Simulation summary

compound; symmetry; case; theory; result; measured
SnMgPb2Te4; P4mm, #99; on the lattice of Pb2CdSnTe4; DFT-r2SCAN; minimum optical phonon frequency ω_min at the Γ point (imaginary modes negative) -69.05 cm⁻¹; -
chalcopyrite MgSiN2; I-42d, #122; at 5 GPa; DFT-r2SCAN; "minimum optical phonon frequency ω_min at the Γ point (imaginary modes negative) 311.9 cm⁻¹; directionally averaged lattice thermal conductivity κL at 300 K 73.49 W/m-K; 300 K lattice thermal conductivity (LTC) transverse to the c axis 76.75 W/m-K; lattice thermal conductivity κL along c at 300 K 66.96 W/m-K; isotropic average of the lattice thermal conductivity tensor at 300 K in the absence of isotopic disorder 78.81 W/m-K"; MgSiN2 (Pna21) at ambient pressure: thermal conductivity = 21.9 W/(m K) (ceramic), thermal conductivity = 23 W/(m K) (ceramic, 300 K)
CuMgAgS2; Pccm, #49; at 1.5 GPa; DFT-PBEsol; minimum optical phonon frequency ω_min at the Γ point (imaginary modes negative) -28.39 cm⁻¹; -
rock-salt ZrN; Fm-3m; -0.8% biaxial strain in the (111) plane; AM05; minimum optical phonon frequency ω_min at the Γ point (imaginary modes negative) 505.8 cm⁻¹; -
K2HSCl; P21/m, #11; on the lattice of K2HSBr; DFT-r2SCAN; "minimum optical phonon frequency ω_min at the Γ point (imaginary modes negative) 56.54 cm⁻¹; ε∞ (isotropic average) 2.381; n_avg (long-wavelength limit, mean over directions) 1.543"; -
CSe2; P42/mnm; at 6 GPa; DFT (LDA); minimum optical phonon frequency ω_min at the Γ point (imaginary modes negative) 47.02 cm⁻¹; -
CdBe4Te5; I-4m2, #119; -; PET-OMat-S (machine-learned potential); minimum optical phonon frequency ω_min at the Γ point (imaginary modes negative) 42.12 cm⁻¹; -
Ge3C; P-3m1, #164; -; PET-OMat-S (machine-learned potential); minimum optical phonon frequency ω_min at the Γ point (imaginary modes negative) 46.90 cm⁻¹; -
TiSi3C4; Pmm2, #25; +1% biaxial strain in the (001) plane, other dimensions held; DFT-PBEsol; "minimum optical phonon frequency ω_min at the Γ point (imaginary modes negative) 193.8 cm⁻¹; ε∞ (isotropic average) 10.31; n_avg (long-wavelength limit, mean over directions) 3.210"; -
Ir2VTaO8; Immm, #71; -0.5% biaxial strain in the (001) plane; DFT-r2SCAN; minimum optical phonon frequency ω_min at the Γ point (imaginary modes negative) 72.46 cm⁻¹; -
GaCu2TiLa; I-4m2, #119; -; DFT-HSE06; minimum optical phonon frequency ω_min at the Γ point (imaginary modes negative) 107.1 cm⁻¹; -
ordered AuBr0.5I0.5; P-421m, #113; +1% uniaxial strain along [110], other dimensions held; rVV10; minimum optical phonon frequency ω_min at the Γ point (imaginary modes negative) 20.00 cm⁻¹; -